orthorhombic Au2CoLa5 (space group No. 55) by r2SCAN meta-GGA → partial DOS of La 5d states at E_F per eV and La atom 1.20, partial DOS of La 4f states at E_F per eV and La atom 0.13, partial DOS of Co 3d states at E_F per eV and Co atom 0.39, partial DOS of Au 5d states at E_F per eV and Au atom 0.073